DFT results

r²SCAN gives RbCuGaAlS4 in C2/c, No. 15 a total spin moment per formula unit of 0.00 μB.

r²SCAN gives Fe2Co3RuGe2 in P-4m2, No. 115 a total magnetic moment of 11.00 μB/formula unit.

r²SCAN gives K4HfO4 in P-1, No. 2 a magnetic moment per formula unit of 0.00 μB.

LDA predicts that Fe7Ga3 in C2/m has a net moment of 16.23 μB/formula unit.

r²SCAN predicts that CuIn2Ge2N5 in Cc, No. 9 has a magnetic moment of 0.00 μB per formula unit.

r2SCAN+rVV10 predicts that Rb2CaBr4 in I4/mmm has a net magnetic moment of 0.00 μB/formula unit.

r2SCAN+rVV10 gives YScSe2 in R3m, No. 160 a magnetic moment of 0.00 μB per formula unit.

rev-vdW-DF2 gives Ge2SeS in Pmc21 a net magnetic moment per formula unit of 0.00 μB.

r²SCAN gives TaMoC2 in R-3m, No. 166 a total spin moment of 0.00 μB/formula unit.

r2SCAN+U predicts that K3Cu2VCl9 in P-3m1, No. 164 has a net moment per formula unit of 3.0 μB.

OFR2 gives PtCo3Al4 in Im-3m, No. 229 (remark: another spin order may be lower) a magnetic moment per formula unit of 1.58 μB.

r²SCAN predicts that W3RuP4 in Pm, No. 6 has a total magnetic moment of 0.00 μB per formula unit.

GGA-PBE predicts that VNiP2S6 in C2, No. 5 (remark: another spin order may be lower) has a total magnetic moment per formula unit of 1.0 μB.

TPSS gives FeBiO3 in R3c, No. 161 (remark: not the ground state) a net magnetic moment of 3.25 μB per formula unit.

r2SCAN+rVV10 gives chalcopyrite AgAlSe2 in I-42d, No. 122 a magnetic moment of 0.00 μB per formula unit.

optB88-vdW gives covellite CuS in P63/mmc a total magnetic moment of 0.00 μB/formula unit.

r2SCAN+rVV10 gives RuTaO5 in P21/c a magnetic moment of 0.00 μB/formula unit.

r2SCAN+SOC predicts that Ni3Pd in I4/mmm, No. 139 has a magnetic moment per formula unit of 2.65 μB.

GGA-PBE gives MgV6As3P in P-6m2, No. 187 a total spin moment per formula unit of 0.01 μB.

r2SCAN+U gives RbIn2PuBr6 in R3, No. 146 a total spin moment of 5.0 μB/formula unit.

GGA-PBE predicts that EuPO4 in P21/c has a magnetic moment of 6.0 μB/formula unit.

vdW-DF2 gives Heusler Co2FeGe in Fm-3m a magnetic moment of 5.7 μB/formula unit.

r2SCAN+rVV10 gives C28H24Cu2N6O12 in P-1, No. 2 a total magnetic moment per formula unit of 0.00 μB.

r²SCAN predicts that Zr6SnBi in Pm-3, No. 200 has a magnetic moment of 0.28 μB per formula unit.

r²SCAN gives L10 NiPt a magnetic moment of 1.3 μB/formula unit.

r2SCAN+U gives RuV2O6 in P21/c, No. 14 a net magnetic moment of 0.00 μB/formula unit.

r2SCAN+rVV10 gives SiOI2 in C2 a magnetic moment per formula unit of 0.00 μB.

HSE gives Lu2Ge2O7 in C2/m, No. 12 a total magnetic moment of 0.00 μB/formula unit.

LDA predicts that PbAl2TiO6 in P-3m1 has a magnetic moment of 0.00 μB per formula unit.

r²SCAN gives Mo2P3 in P63/mmc, No. 194 a net moment of 0.00 μB/formula unit.

r²SCAN predicts that YFe2 in Fd-3m, No. 227 has a magnetic moment of 3.71 μB/formula unit.

r2SCAN+U predicts that Rb2KPuCl6 in P21/c has a net magnetic moment per formula unit of 5.0 μB.